First-principles data

With PET-OMAD-S (machine-learned potential), we obtain for Rb2PdC2 (P-3m1) a unit cell volume of 128.9 Å³ and a number of formula units Z of 1.

With PBEsol, we obtain for CeCuOTe (P4/nmm) a unit cell volume (8 atoms) of 149.8 Å³.

Calculations on CsNaF2 (R-3m) with PBE yield a unit cell volume (hexagonal axes, 12 atoms) of 241.4 Å³.

With HSE06, we obtain for Al2VO4 (Imma) a unit cell volume of 540.4 Å³ and a number of formula units Z of 8.

With r2SCAN, we obtain for Ga5N2As3 (I-4m2) a unit cell volume (20 atoms) of 348.7 Å³.

Calculations on Si2GeO6 (C2) with PET-OMat-S (machine-learned potential) yield a unit cell volume (Z = 2) of 245.6 Å³ and a volume per atom of 13.64 Å³.

Calculations on SrScPO (Pmc21) with LDA yield a unit cell volume of 179.5 Å³, a number of atoms in the cell of 8 and a volume per atom of 22.44 Å³.

With r2SCAN, we obtain for strontium palladium tin arsenide (SrPd4SnAs2) (P4/mmm) a unit cell volume (Z = 1) of 156.8 Å³.

Calculations on ZrGeSi4N8 (Pm) with GFN1-xTB (tight binding) yield a unit cell volume (14 atoms) of 165.7 Å³.

With r²SCAN+D3(BJ)-ATM, we obtain for magnesium aluminum gallium oxide (MgAlGaO4) (Imma) a unit cell volume of 275.5 Å³ and a number of atoms in the cell of 28.

With Stillinger-Weber (force field), we obtain for Cd2Zn3Se5 (I-4m2) a unit cell volume of 492.8 Å³, a number of atoms in the cell of 20 and a volume per atom of 24.64 Å³.

With GFN1-xTB (tight binding), we obtain for In3PAs2 (I-4m2) a unit cell volume of 330.4 Å³ and a number of atoms in the cell of 12.

Calculations on ZrNiAl-type ScRuSi with r2SCAN yield a unit cell volume (Z = 3) of 138.6 Å³ and a volume per atom of 15.40 Å³.

Calculations on Zn5S4Te (I-4m2) with SevenNet-l3i5 (machine-learned potential) yield a unit cell volume of 439.8 Å³, a number of formula units Z of 2 and a volume per atom of 21.99 Å³.

Calculations on calcium copper oxide (CaCuO3) (Pnma) with r2SCAN yield a unit cell volume (Z = 4) of 209.2 Å³ and a volume per atom of 10.46 Å³.

With LDA, we obtain for Li2HfF6 (lithium hexafluorohafnate) (P-31m) a unit cell volume (Z = 1) of 91.98 Å³.

Calculations on tin telluride (Sn2Te5) (R3m) with rev-vdW-DF2 yield a unit cell volume (hexagonal axes, 21 atoms) of 682.3 Å³.

Calculations on RuN (F-43m) with WC yield a unit cell volume of 91.69 Å³ and a number of formula units Z of 4.

With PET-OMat-S (machine-learned potential), we obtain for the Ta-Cd compound Ta2Cd (I4/mmm) a unit cell volume of 114.5 Å³ and a number of formula units Z of 2.

Calculations on the Au-Li compound AuLi2 (I41/amd) with PET-OMAD-S (machine-learned potential) yield a unit cell volume (24 atoms) of 362.2 Å³.

Calculations on ZrAs2O7 (zirconium pyroarsenate) (R-3) with PBE yield a unit cell volume (hexagonal axes, 30 atoms) of 543.0 Å³ and a volume per atom of 18.10 Å³.

With SevenNet-l3i5 (machine-learned potential), we obtain for the Hf-Zr-Ni-Ru compound Hf2Zr4Ni5Ru (I4mm) a unit cell volume (24 atoms) of 401.0 Å³.

Calculations on beryllium silver tin selenide (BeAg2SnSe4) (I-42m) with r2SCAN yield a unit cell volume of 391.5 Å³, a number of formula units Z of 2 and a volume per atom of 24.47 Å³.

Calculations on cesium sodium titanium sulfide (CsNa3TiS4) (P-43m) with r²SCANh yield a unit cell volume (Z = 1) of 303.7 Å³ and a volume per atom of 33.74 Å³.

With HSE06, we obtain for HgAlSCl (P3m1) a unit cell volume of 119.5 Å³, a number of atoms in the cell of 4 and a volume per atom of 29.88 Å³.

With HSE06, we obtain for C15 LaMg2 (Fd-3m) a unit cell volume (Z = 8) of 682.7 Å³.

Calculations on ZrTiPd2Cu2In2 (P-4m2) with HSE03+SOC yield a unit cell volume of 132.1 Å³, a number of formula units Z of 1 and a volume per atom of 16.51 Å³.

Calculations on VRu2MoN4 (P3m1) with MACE-MPA-0 (machine-learned potential) yield a unit cell volume (8 atoms) of 75.48 Å³.

With PET-MAD-S 1.6 (machine-learned potential), we obtain for lithium cadmium arsenide (LiCdAs) (P63mc) a unit cell volume of 123.4 Å³ and a number of formula units Z of 2.

With r2SCAN, we obtain for Au4BC (P4/mmm) a unit cell volume of 90.35 Å³, a number of formula units Z of 1 and a volume per atom of 15.06 Å³.

Calculations on Y3FeSb (Pm-3m) with OFR2 yield a unit cell volume (Z = 1) of 127.8 Å³ and a volume per atom of 25.55 Å³.

Calculations on TaNiGa (Cmcm) with PBEsol yield a unit cell volume of 167.7 Å³, a number of formula units Z of 4 and a volume per atom of 13.98 Å³.